Calculations on Co2Ni in C2/m with r²SCAN yield a 3d-projected local density of states at the Fermi level per eV per cobalt atom of 0.90 and a 3d-projected local density of states at the Fermi level per eV per nickel atom of 0.71. With r²SCAN, we obtain for NbFe$_5$Al$_4$ in No. 123 a 4d-projected local density of states at the Fermi level per eV per niobium atom of 0.35, a 3d-projected local density of states at the Fermi level per eV per iron atom of 0.47 and a 3p-projected local density of states at the Fermi level per eV per aluminum atom of 0.12. With r²SCAN, we obtain for Ba$_5$Sn$_4$ in No. 12 a 5d-projected local density of states at the Fermi level per eV per barium atom of 0.20, a 5s-projected local density of states at the Fermi level per eV per tin atom of 0.009 and a 5p-projected local density of states at the Fermi level per eV per tin atom of 0.11. With r²SCAN+U, we obtain for SrCo$_3$Pd$_4$O$_{12}$ in No. 204 a 4d-projected local density of states at the Fermi level per eV per strontium atom of 0.021, a 3d-projected local density of states at the Fermi level per eV per cobalt atom of 0.27, a 4d-projected local density of states at the Fermi level per eV per palladium atom of 0.69 and a 2p-projected local density of states at the Fermi level per eV per oxygen atom of 0.23. Calculations on Ag$_5$InGa$_2$ in No. 71 with r²SCAN yield a 4d-projected local density of states at the Fermi level per eV per silver atom of 0.051, a 5s-projected local density of states at the Fermi level per eV per indium atom of 0.20, a 5p-projected local density of states at the Fermi level per eV per indium atom of 0.27, a 4s-projected local density of states at the Fermi level per eV per gallium atom of 0.10 and a 4p-projected local density of states at the Fermi level per eV per gallium atom of 0.40. Calculations on Fe$_3$Co$_2$Pt$_3$ in No. 71 with r²SCAN yield a 3d-projected local density of states at the Fermi level per eV per iron atom of 0.68, a 3d-projected local density of states at the Fermi level per eV per cobalt atom of 0.85 and a 5d-projected local density of states at the Fermi level per eV per platinum atom of 0.25. With r²SCAN, we obtain for MgCoGa in No. 74 a 3d-projected local density of states at the Fermi level per eV per cobalt atom of 0.69, a 4s-projected local density of states at the Fermi level per eV per gallium atom of 0.032 and a 4p-projected local density of states at the Fermi level per eV per gallium atom of 0.26. With r²SCAN, we obtain for Sc$_2$MoRu$_5$B$_2$ in No. 127 a 3d-projected local density of states at the Fermi level per eV per scandium atom of 0.33, a 4d-projected local density of states at the Fermi level per eV per molybdenum atom of 0.41, a 4d-projected local density of states at the Fermi level per eV per ruthenium atom of 0.70 and a 2p-projected local density of states at the Fermi level per eV per boron atom of 0.21. With r²SCAN, we obtain for ThCr2Si2-type NdIr$_2$Si$_2$ a 5d-projected local density of states at the Fermi level per eV per neodymium atom of 0.66, a 5d-projected local density of states at the Fermi level per eV per iridium atom of 0.32 and a 3p-projected local density of states at the Fermi level per eV per silicon atom of 0.21. With r²SCAN, we obtain for Nb4C2AsP in P-6m2 a 4d-projected local density of states at the Fermi level per eV per niobium atom of 0.55, a 2p-projected local density of states at the Fermi level per eV per carbon atom of 0.085, a 4s-projected local density of states at the Fermi level per eV per arsenic atom of 0.017, a 4p-projected local density of states at the Fermi level per eV per arsenic atom of 0.16 and a 3p-projected local density of states at the Fermi level per eV per phosphorus atom of 0.12. Calculations on Hf$_3$Cu$_2$Zn$_7$ in No. 166 with r²SCAN yield a 5d-projected local density of states at the Fermi level per eV per hafnium atom of 1.19, a 3d-projected local density of states at the Fermi level per eV per copper atom of 0.093 and a 3d-projected local density of states at the Fermi level per eV per zinc atom of 0.016. Calculations on Ca$_3$MgZn$_4$ in No. 123 with r²SCAN yield a 3d-projected local density of states at the Fermi level per eV per calcium atom of 0.60 and a 3d-projected local density of states at the Fermi level per eV per zinc atom of 0.005. Calculations on Y$_3$Pt$_3$Al in No. 63 with r²SCAN yield a 4d-projected local density of states at the Fermi level per eV per yttrium atom of 0.61, a 5d-projected local density of states at the Fermi level per eV per platinum atom of 0.13 and a 3p-projected local density of states at the Fermi level per eV per aluminum atom of 0.56. Calculations on ordered Y$_3$GeSe$_{1.5}$S$_{0.5}$ in No. 12 with r²SCAN yield a 4d-projected local density of states at the Fermi level per eV per yttrium atom of 0.44, a 4s-projected local density of states at the Fermi level per eV per germanium atom of 0.002, a 4p-projected local density of states at the Fermi level per eV per germanium atom of 0.10, a 4p-projected local density of states at the Fermi level per eV per selenium atom of 0.058 and a 3p-projected local density of states at the Fermi level per eV per sulfur atom of 0.045. Calculations on Y$_3$Te$_4$ in No. 12 with r²SCAN+rVV10 yield a 4d-projected local density of states at the Fermi level per eV per yttrium atom of 0.60, a 5s-projected local density of states at the Fermi level per eV per tellurium atom of 0.002 and a 5p-projected local density of states at the Fermi level per eV per tellurium atom of 0.059. With r²SCAN, we obtain for Sr$_2$Ag$_2$Ge in No. 15 a 4d-projected local density of states at the Fermi level per eV per strontium atom of 0.16, a 4d-projected local density of states at the Fermi level per eV per silver atom of 0.014, a 4s-projected local density of states at the Fermi level per eV per germanium atom of 0.019 and a 4p-projected local density of states at the Fermi level per eV per germanium atom of 0.12.